Formula; Symmetry; System; Functional; Remark; Real refractive index (193 nm)
Pt3NiSi8; Pm-3m; (110) in-plane biaxial strain of +2.4%, no out-of-plane cell relaxation; GGA-PBEsol; doubtful: two programs disagree under PBEsol; 2.038
PdCuSn; P4/nmm; -; GGA-PBEsol; doubtful: two programs disagree under PBEsol; 1.095